Simulation summary

a-Si23.6Al5.5Ti5.1O65.8 | r²SCAN+rVV10 (remark: a learned potential made the glass) | specific heat capacity in the harmonic approximation at 500 K: 0.945 J/(g K) | specific heat capacity in the harmonic approximation at 600 K: 1.00 J/(g K)
YH2Br in P-3m1 | r²SCAN+rVV10 | one-dimensional r.m.s. amplitude of vibration of yttrium atoms at 0 K: 0.037 Å | one-dimensional r.m.s. amplitude of vibration of hydrogen atoms at 0 K: 0.136 Å | one-dimensional r.m.s. amplitude of vibration of bromine atoms at 0 K: 0.044 Å
Cu2PSe3(101) slab in Imm2 | r2SCAN | γ_surf: 0.2 J m⁻²
Pd5CrAs in P4/mmm | r2SCAN (remark: not the ground state) | magnetic moment per atom: 0.5 μ_B/atom
Ruddlesden-Popper Mn2Sr3O7 | r2SCAN | average spin moment per Mn atom including induced moments: 2.93 μB
zinc-blende beryllium telluride, under uniaxial strain of +0.75% in the [001] direction | TM | average volume per atom: 22 Å³ per atom
InCd2LiSe4 in I-42m, under biaxial strain of +1.5% in the (001) plane | vdW-DF | directionally averaged hole effective mass (harmonic mean): 0.379 m₀
ZnNi6Fe5 in Immm | r²SCAN + spin-orbit coupling | dimensionless magnetic hardness (κ): 0.38 | upper bound on (BH)_max: 403 kJ/m³ | μ₀M_spin: 1.58 T
RuCo3Ir in R3m | mBEEF | electronic DOS in a window of about ±0.2 eV centered on the Fermi energy: 0.964 states/eV per atom | electron spin polarization in an energy window around E_F: -19.28 % | maximum atom-resolved spin moment: 1.977 μB
VNb3C3 in R3m | MACE-MPA-0 (machine-learned potential) | heat of formation: -0.5 eV per atom
P-4m2 AlInP2(112) [zincblende (110)] on Fd-3m Si(110), fit 2 | r²SCAN+rVV10 with dielectric-dependent hybrid r²SCAN band edges (remark: not checked against measurements) | ΔE_v (AlInP2 relative to Si): -0.62 eV | ΔE_c (AlInP2 relative to Si): 0.64 eV
AlNi2 in Pnma | r2SCAN | Ni-3d N(E_F) per eV per Ni atom: 0.65 | Al-3p N(E_F) per eV per Al atom: 0.23
C8H8Br2CdN2S2 in P-1 | r²SCAN+rVV10 | first-order pressure coefficient of the electronic gap: -92.8 meV/GPa | calculated derivative of the band gap with respect to ln V: 1.20 eV | calculated change in the smallest direct energy gap per unit volumetric strain: 0.98 eV | K: 12.9 GPa
Sn3SeTe2 in C2/c, under biaxial strain of -0.8% in the (001) plane | r²SCAN0 | calculated direct band gap: 0.490 eV
HfZr2Fe4As4 in Pm | HSE06 | calculated energy band gap: 0.0 eV
NiMn2O4 in Imma, at 300 K | r²SCAN+U | cubic-to-harmonic force ratio in percent at classical thermal displacements: 16 | four-phonon scattering as a percentage of all scattering of heat-carrying phonons: 3 | percentage contribution of tunneling to thermal conductivity: 2